Ca2FeRhSn4 (space group Amm2) by DFT (r2SCAN) => g(E_F) 0.36 per eV per atom
orthorhombic BaFeF4 (space group Cmc21, orthorhombic) by r2SCAN+U => maximum spin moment within an atomic sphere 3.42 Bohr magnetons, energy of the most stable non-altermagnetic spin configuration with respect to the most stable altermagnetic one -12 meV per magnetic atom; vs expt.: ordered moment = 4.1 μB (for Fe, 4.2 K)
trigonal Ti4W5 (space group P-3m1, trigonal), (10-10) biaxial strain, ε = -2% by EAM (force field) => average volume per atom 16.2 A^3/atom
tetragonal NbMoIr2 (space group P4/mmm, tetragonal) by DFT (r2SCAN) => single-crystal elastic constant C11 410 GPa, single-crystal elastic constant C12 267 GPa, single-crystal elastic constant C13 218 GPa, single-crystal elastic constant C33 503 GPa, single-crystal elastic constant C44 179 GPa, single-crystal elastic constant C66 225 GPa
amorphous Si46B30P24 oxide by r2SCAN+rVV10 (remark: a learned potential made the glass; this method failed its lab check; its conductivities tend to be low) => 100 K thermal conductivity by the Allen-Feldman (AF) method 0.377 W/m-K, 150 K thermal conductivity by the Allen-Feldman (AF) method 0.517 W/m-K, 200 K thermal conductivity by the Allen-Feldman (AF) method 0.619 W/m-K, 250 K thermal conductivity by the Allen-Feldman (AF) method 0.694 W/m-K, 400 K thermal conductivity by the Allen-Feldman (AF) method 0.835 W/m-K, 500 K thermal conductivity by the Allen-Feldman (AF) method 0.890 W/m-K
rhombohedral MgCrF6 (space group R-3, rhombohedral) by r2SCAN+U => shear modulus 36.1 GPa, E 76.0 GPa, lateral contraction ratio ν 0.05, ρ 3.29 g cm⁻³, K 23.6 GPa, A^U 2.8
KYMgS3 (space group P21/m) by r2SCAN+rVV10 => average volume per atom 26.6 A^3/atom
triclinic SrZr(PO4)2 (space group P-1, triclinic), at 600 kelvin by DFT (r2SCAN) => median mean free path of heat-carrying phonons 3.9 nm, thermal-conductivity-weighted median phonon group velocity 3.0 km/s, median phonon scattering time for heat-carrying modes 1.5 ps
K2CdGeS4 (space group I-42m) by r2SCAN+rVV10 => total magnetic moment per atom 0.00 μ_B/atom
rhombohedral Ca3La2 (space group R-3m, rhombohedral), (11-20) surface, film 3.7 angstroms in thickness by BEEF-vdW (remark: doubtful: it includes the strain energy of another functional's geometry) => surface formation energy 0.72 J m⁻²
tetragonal Pb4MgTeSe4 (space group I4/m, tetragonal) by DFT (PBEsol) (remark: without LO-TO splitting) => ω_max(Γ) 165 cm⁻¹
triclinic BaP15 (space group P-1, triclinic), at 300 kelvin by r2SCAN+rVV10 => median mean free path of heat-carrying phonons 29 nm, thermal-conductivity-weighted median phonon group velocity 2.6 km/s, median phonon scattering time for heat-carrying modes 12 ps
half-Heusler ZrCoSn by DFT (r2SCAN) => interband contribution to ε_2 at 3 eV 17, interband contribution to ε_2 at 5 eV 12
monoclinic Cu2ZnSiSTe3 (space group Cm, monoclinic), Zn-site Cd (Cd_Zn), site fraction 1/4 by PET-OMAD-S+D3(BJ) (machine-learned potential) => substitutional energy 0.14 eV
tetragonal Ca2Au7In (space group P-4m2, tetragonal) by DFT (r2SCAN) => ω_p 4.75 eV, Fermi-surface rms average of v_F 8.04 ×10⁵ m/s, ρλ 18.5 ×10⁻¹⁶ Ω m², minimum plasma frequency 4.66 eV, maximum plasma frequency 4.93 eV, ρ_0λ along the best axis 16.4 ×10⁻¹⁶ Ω m²
junction between CdTe0.9375Se0.0625 and Mg0.4375Cd0.5625Te on a (001) CdTe substrate by HSE06+SOC => conduction-band edge of the second layer above that of the first layer 0.479 eV, valence-band edge of the first layer above that of the second layer 0.263 eV, computed E_g(first layer) 1.199 eV, computed E_g(second layer) 1.941 eV
triclinic Tl2NiAsF6 (space group P-1, triclinic) by r2SCAN+U => mean atoms-in-molecules (AIM) charge on Tl 0.85 e, mean atoms-in-molecules (AIM) charge on Ni 1.50 e, mean atoms-in-molecules (AIM) charge on As 1.40 e, mean atoms-in-molecules (AIM) charge on F -0.77 e
triclinic C24H16Cd2N14O6 (space group P-1, triclinic) by r2SCAN+rVV10 => electron effective mass m_n* (density of states) 11 m_0, CB effective density of states at room temperature 9.7e+20 cm⁻³, gap to the next-higher conduction band 0.01 eV, effective hole mass 2.3 m_0, m_h* (DOS) 5.0 m_0, N_v at room temperature 2.8e+20 cm⁻³
tetragonal Ba2AgAu4Sn3 (space group P-4m2, tetragonal), 119Sn Mössbauer spectrum by DFT (r2SCAN) => average isomer shift relative to CaSnO3 or SnO2 1.97 mm/s
monoclinic Ag3SeAt (space group P21, monoclinic) by r2SCAN+rVV10 => NN Ag–Se separation 2.60 Å, NN Ag–At separation 2.96 Å
Mo76W24 glass by DFT (r2SCAN) (remark: a learned potential made the glass) => mass density 11.984 g cm⁻³, mean number of nearest neighbours 12.94, mean bond distance 2.884 Å, E_form 0.365 eV per atom
Fm-3m Pt(100) on Cmcm Ta3N5(001), fit 3 by r2SCAN+rVV10 (remark: this method failed a lab check: work of separation) => interface separation energy 2.53 J m⁻²
monoclinic NaLiWF6 (space group C2/c, monoclinic) by r2SCAN+U => ΔE_f -2.92 eV per atom
rhombohedral Sc2In2GaN5 (space group R3m, rhombohedral) by AM05 (remark: doubtful: it includes the strain energy of another functional's geometry) => ΔE_f -0.67 eV per atom
hexagonal Y3RuAl3Si2 (space group P-62m, hexagonal) by Meep, on r2SCAN => wire-grid polarizer extinction ratio at 365 nm 37.9 dB, wire grid polarizer transmission (365 nm) 64 %
tetragonal RuIr2Zn (space group P4/mmm, tetragonal) by DFT (r2SCAN) => single-crystal elastic constant C11 562 GPa, single-crystal elastic constant C12 108 GPa, single-crystal elastic constant C13 201 GPa, single-crystal elastic constant C33 342 GPa, single-crystal elastic constant C44 144 GPa, single-crystal elastic constant C66 148 GPa
Zr5BSb3 (space group P63/mcm), (11-20) surface by DFT (r2SCAN) => surface formation energy 1.31 J m⁻²
tetragonal FeNi9Al2 (space group P4/mmm, tetragonal) by DFT (r2SCAN) => shear modulus 106 GPa, E 272 GPa, lateral contraction ratio ν 0.28, ρ 8.08 g cm⁻³, K 205 GPa, A^U 1.1
Si0.61Al0.39O1.247N0.372 glass by a learned potential => mass density 2.653 g cm⁻³, number density 79.227 atoms/nm³, ⟨CN_cation⟩ 4.094
orthorhombic CdCr2Se3S (space group Imm2, orthorhombic) by DFT (r2SCAN) => ΔE_f -0.88 eV per atom
AuCu3-type YSn3 (space group Pm-3m, cubic) by DFT (r2SCAN) => Y 4d projected DOS at the Fermi level (states/eV per Y atom) 0.59, Sn 5s projected DOS at the Fermi level (states/eV per Sn atom) 0.12, Sn 5p projected DOS at the Fermi level (states/eV per Sn atom) 0.45
amorphous Si49C40H11 at 2.428 g/cm³ by r2SCAN+rVV10 (remark: a learned potential made the glass) => harmonic lattice specific heat C_V at 100 K 0.185 J/(g K), harmonic lattice specific heat C_V at 150 K 0.363 J/(g K), harmonic lattice specific heat C_V at 200 K 0.529 J/(g K), harmonic lattice specific heat C_V at 250 K 0.671 J/(g K), harmonic lattice specific heat C_V at room temperature 0.786 J/(g K), harmonic lattice specific heat C_V at 400 K 0.949 J/(g K)